DFT results

crystal & symmetry & theory & remark & result \\
\hline
Cs2V2HF5 & Amm2 & HSE & - & volume of the conventional unit cell 375.2 Å³; number of atoms in the cell 20; volume per atom 18.76 Å³ \\
Mn2TeI2 & #164 & r²SCAN+rVV10 & - & unit cell volume (5 atoms) 148.8 Å³; volume per atom 29.75 Å³ \\
Hf7ZrSi8 & Cm & PET-MAD-S 1.6 (machine-learned potential) & - & volume of the conventional unit cell (32 atoms) 544.9 Å³ \\
ReAuGa2 & #51 & MACE-MPA-0 (machine-learned potential) & doubtful: it relaxed to a cell whose proportions differ from the given one's by over 8% & volume of the conventional unit cell 129.9 Å³; number of atoms in the cell 8 \\
Mg2Pd3Pb & C2/m & PET-OMAD-S (machine-learned potential) & - & volume of the unit cell (Z = 2) 201.6 Å³ \\
ZnAl4 & #87 & r²SCAN & - & unit cell volume 157.6 Å³; number of formula units Z 2; volume per atom 15.76 Å³ \\
RuGe2Al6 & #189 & r²SCAN+SOC & - & unit cell volume 147.7 Å³; number of formula units Z 1 \\
Pb4La4Ti7O24 & #139 & r²SCANh & - & unit cell volume (Z = 2) 977.3 Å³ \\
AlB2P3 & #38 & PBE+D3(BJ) & - & unit cell volume (Z = 4) 424.5 Å³; volume per atom 17.69 Å³ \\
NaKHgTe2 & P-4m2 & GGA-PBEsol & - & unit cell volume (5 atoms) 182.1 Å³ \\
Li4Sr4As3P & Pm & PET-OMat-S (machine-learned potential) & - & conventional cell volume 277.6 Å³; number of formula units Z 1 \\
SnGe7 & #25 & PET-OMat-S (machine-learned potential) & - & unit-cell volume 408.2 Å³; number of formula units Z 2 \\
TaNb2C3 & #71 & GGA-PBE & - & cell volume (Z = 2) 134.9 Å³; volume per atom 11.24 Å³ \\
BaCu3Si2 & #12 & r²SCAN & - & cell volume V (Z = 4) 427.4 Å³ \\
CdZn2S2Se & #44 & GGA-PBEsol & - & conventional cell volume 263.0 Å³; number of atoms in the cell 12; volume per atom 21.92 Å³ \\
Th2HfO6 & P-3m1 & r²SCAN & - & cell volume (Z = 1) 120.1 Å³ \\
LiBaB9O15 & R-3c & r²SCAN+rVV10 & - & unit-cell volume (hexagonal axes) 1767 Å³; number of formula units Z 6 \\
NaLiTaNbO6 & #146 & SevenNet-l3i5 (machine-learned potential) & - & cell volume V (hexagonal axes) 354.3 Å³; number of atoms in the cell 30; volume per atom 11.81 Å³ \\
HgZnBe2Te4 & #82 & r²SCAN & - & unit cell volume 429.0 Å³; number of formula units Z 2; volume per atom 26.81 Å³ \\
SrReO3 & R-3c & r²SCAN & - & unit cell volume (hexagonal axes) 375.0 Å³; number of atoms in the cell 30 \\
Au3Ag2In3 & #193 & PET-MAD-S 1.6 (machine-learned potential) & - & unit cell volume 335.2 Å³; number of atoms in the cell 16 \\
Cs4BeBi2 & #166 & r²SCAN & - & unit cell volume (hexagonal axes) 1116 Å³; number of formula units Z 3 \\
La2Pt3Si & Pmm2 & r²SCAN+rVV10 & - & volume of the conventional unit cell (Z = 1) 132.5 Å³; volume per atom 22.08 Å³ \\
Ti2GeO6 & #72 & r²SCAN+U & - & cell volume (Z = 4) 628.6 Å³; volume per atom 17.46 Å³ \\